Calculated properties

We ran r2SCAN meta-GGA on LaBeN2 in #71 and found that its density is 5.54 g/cm³ and its states at Fermi level is 0.09 per eV per atom.

We ran PET-OMAD-S (machine-learned potential) on ScAlN2 in P4/mmm and found that its shear modulus (Hill average) is 173.7 GPa, its Young's modulus (Hill average) is 407.2 GPa, its elastic constant C11 is 475.1 GPa, its elastic constant C12 is 45.45 GPa, its elastic constant C13 is 110.7 GPa and its elastic constant C33 is 380.1 GPa.